Calculations on Ba$_{2}$Al$_{4}$Si$_{3}$Ge (P$\bar{4}$m2) with SG4 yield a cell volume V (10 atoms) of 214.0 Å³.
Calculations on Cd$_{6}$Zn$_{2}$SSe$_{7}$ (P3m1) with PBEsol yield a conventional cell volume of 419.3 Å³ and a number of atoms in the cell of 16.
With PBE, we obtain for B1 InN a conventional cell volume (Z = 4) of 104.6 Å³.
With r2SCAN, we obtain for BaGdO$_{6}$I (P312) a unit cell volume (9 atoms) of 153.6 Å³.
Calculations on CaAu$_{2}$Al (P6$_{3}$/mmc) with r2SCAN yield a volume of the conventional unit cell (Z = 4) of 338.9 Å³.
With r2SCAN+D3(BJ), we obtain for PoTe$_{3}$Cl$_{4}$ (Cm) a unit cell volume (Z = 2) of 477.3 Å³.
With PBEsol, we obtain for Pt$_{6}$Cd$_{3}$Ag (Pm) a conventional cell volume (Z = 1) of 160.4 Å³.
Calculations on AgSbTe (C2/m) with PET-OMat-S (machine-learned potential) yield a cell volume V of 354.1 Å³ and a number of formula units Z of 4.
With rVV10, we obtain for CdPbSeTe (P3m1) a volume of the unit cell of 279.4 Å³ and a number of formula units Z of 2.
With SevenNet-0+D3(BJ) (machine-learned potential), we obtain for Bi$_{2}$Te$_{2}$S (C2/m) a volume of the conventional unit cell (10 atoms) of 305.9 Å³ and a volume per atom of 30.59 Å³.
With N12, we obtain for BeCdO$_{2}$ (P$\bar{4}$m2) a unit-cell volume of 42.34 Å³, a number of formula units Z of 1 and a volume per atom of 10.58 Å³.
Calculations on HoRuGe (Pnma) with r2SCAN yield a cell volume V of 219.8 Å³ and a number of formula units Z of 4.